Calculated properties

Task: estimate the r²SCAN result for BaAgIn4 (space group Cmcm).
Answer: electrons per atom (filled shells, Ba 5p) 5.9, band centre from the Fermi level (filled shells, Ba 5p) -13.79 eV, electrons per atom (filled shells, Ag 4d) 9.7, band centre from the Fermi level (filled shells, Ag 4d) -5.39 eV, electrons per atom (filled shells, In 5s) 1.3 and band centre from the Fermi level (filled shells, In 5s) -5.13 eV

Task: estimate the r2SCAN+rVV10 result for GeSeS (space group P-4).
Answer: shear modulus 16 GPa and Young's modulus 40 GPa

Task: estimate the PET-OMat-S (machine-learned potential) result for Y2Cd3Si2 (space group C2/m).
Answer: volume 21.8 Å³/atom

Q: What does r2SCAN+rVV10 with HSE06 band edges give for the Fm-3m Pb(100)/Pm-3m RbCaF3(100) interface (remark: this method failed a lab check: a barrier's change between two metals on one substrate)?
A: The electron barrier is 3.67 eV and the hole barrier is 5.04 eV.

Q: What does r2SCAN+SOC give for TaNiIr2 (space group P4/mmm)?
A: The orbital moments (spins along c, Ta) is -0.004 μB.

Task: estimate the GGA-PBEsol result for Ni2CoGaO6 (space group R3) (+3% biaxial strain in the (0001) plane) (remark: doubtful: the gap is so narrow that the bands may be crossed or inverted).
Answer: calculated band gap 0.09 eV

Q: What does r²SCAN give for Ag3BiS4 (space group C2/m) (at the lattice parameters of Ag3BiSe4)?
A: The mean distance to the nearest neighbour is 2.635 Å and the mean distance from the S site to its 6 nearest neighbours is 2.882 Å.

Q: What does r²SCAN give for a (001) slab of Ti4PdZn (space group P4/mmm)?
A: The surface energy is 1.85 J/m2.

Q: What does r2SCAN with HSE06 band edges give for Fe on Mg's site in rock-salt MgSe (space group Fm-3m) (in the growth that favours it most)?
A: The formation energy with Fermi level at valence band top (charge +2) is 0.12 eV, the formation energy with Fermi level at valence band top (charge +1) is -0.27 eV, the formation energy with Fermi level at valence band top (charge 0) is 0.60 eV and the formation energy with Fermi level at valence band top (charge -1) is 3.23 eV.

Q: What does r2SCAN with HSE06 band edges give for a H vacancy (V_H) in BaHI3O9 (space group P21/c)?
A: The zero phonon line (electron capture at charge 0) is 3.31 eV, the relaxation energy (electron capture at charge 0) is 1.41 eV, the mean phonon energy (electron capture at charge 0) is 49 meV, the lower bound on the Huang Rhys factor (electron capture at charge 0) is 28.5, the classical barrier to nonradiative capture (electron capture at charge 0) is 0.64 eV and the emission peak if radiative (electron capture at charge 0) is 1.90 eV.

Task: estimate the r2SCAN shifted to the HSE06 gap result for SrNpIrO6 (space group P-31c).
Answer: calculated onset above band gap 0.11 eV, onset of direct absorption at 10 per μm 2.31 eV, direct absorption at 589 nm 8.0 per μm and efficiency of an ideal solar cell 0.5 μm thick by direct absorption 24.7 %

Q: What does r²SCAN give for Li4Sr3Ge2N6 (space group C2/m)?
A: The mean Bader basin volume (Li) is 3.1 Å³, the mean Bader basin volume (Sr) is 17.3 Å³, the mean Bader basin volume (Ge) is 9.7 Å³ and the mean Bader basin volume (N) is 18.3 Å³.

Q: What does r2SCAN+rVV10 shifted to the HSE06 gap give for Tl2NpI2Cl4 (space group C2/m)?
A: The refractive index at long wavelengths is 2.06, the electronic permittivity is 4.24, the refractive index at 589 nm is 2.15, the birefringence at long wavelengths is 0.041, the birefringence at 589 nm is 0.055 and the onset of direct absorption at 1 per μm is 2.72 eV.

Task: estimate the r²SCAN result for CsHP2O6 (space group P-1).
Answer: energy above hull 0.0 meV/atom, cohesive energy 4.87 eV/atom and density 3.03 g/cm³

Task: estimate the r²SCAN result for CdMnSn2O7 (space group Cmcm).
Answer: density 6.92 g/cm³, energy above competing phases 52 meV/atom and cohesive energy 4.57 eV/atom

Q: What does GGA-PBEsol give for In4GaBAs6 (space group C222)?
A: The elastic Debye temperature is 272.4 K.